Calculated properties

We ran PBEsol on ZrRuPdGa (I-4m2) and found that its resistivity times mean free path, ρλ (mean over directions) is 15.35 10⁻¹⁶ Ω m², its resistivity times mean free path, ρλ (in the basal plane) is 84.02 10⁻¹⁶ Ω m², its resistivity times mean free path, ρλ (along c) is 5.825 10⁻¹⁶ Ω m², its Poisson's ratio (Hill average) is 0.344, its longitudinal speed of sound in a polycrystal is 5.313 km/s and its transverse speed of sound in a polycrystal is 2.591 km/s.